{"compound": "orthorhombic barium magnesium silicide (BaMgSi)", "space_group": "Pnma", "system": "(100) surface, Ba termination above Mg", "method": "r²SCAN", "remark": "The ionisation energy lies outside the usual range, so it may be wrong", "theoretical electronic band gap of the surface [eV]": 0.28}
{"compound": "I-4 Cu2ZnGeTe4(001) on P4/nmm BiOF(001)", "method": "r2SCAN+rVV10", "work per unit area to separate the interface into two free surfaces [J/m^2]": 0.43, "shortest film–substrate distance [angstrom]": 1.95}
{"compound": "Nb₂CS₂/PdSe₂ monolayer", "method": "r2SCAN+rVV10", "work of adhesion W_adh for rigid separation [J/m^2]": 0.317, "interlayer distance [angstrom]": 2.99, "contact work function [eV]": 5.94, "vacuum level shift on adding the 2D layer [eV]": -0.450}
{"compound": "rhombohedral indium tungsten oxide (In₆WO₁₂)", "space_group": "R3̄", "method": "r²SCAN", "αV/3 at 1000 K [ppm/K]": 8.6, "αV/3 at 1300 K [ppm/K]": 8.7}